Formula  Symmetry  Functional  Remark  Result
dihafnium sulfide (Hf2S)  #194  MACE-MPA-0 (machine-learned potential)  -  unit-cell volume (6 atoms) 117.6 Å³; volume per atom 19.60 Å³
TiC2N4  #224  r²SCAN  -  unit-cell volume 364.3 Å³; number of formula units Z 2
Ga7CuLa2  #99  r²SCAN  -  unit-cell volume (10 atoms) 197.0 Å³
KMg4SbBi2  #123  PET-OMAD-S (machine-learned potential)  -  unit-cell volume (Z = 1) 243.3 Å³
C4Br6  #12  MACE-MPA-0+D3(BJ) (machine-learned potential)  doubtful: it relaxed to a cell whose proportions differ from the given one's by over 8%  unit-cell volume 686.1 Å³; number of formula units Z 2; volume per atom 34.30 Å³
AuPt2Mg8  #71  r²SCAN  -  unit-cell volume 406.1 Å³; number of atoms in the cell 22
Mg3HgTe3Se  #6  GGA-PBEsol  -  unit-cell volume 254.8 Å³; number of formula units Z 1
Ir2RhSc  #123  DFT-LDA  -  unit-cell volume 57.90 Å³; number of formula units Z 1; volume per atom 14.48 Å³